Formula; Space group; Functional; Cohesive energy density (CED) by auxiliary-field QMC [eV/Å³]
AlSiCN; Pmc21, #26; derived from r²SCAN and from AFQMC on cohesion (with the RPA's size correction); 0.5808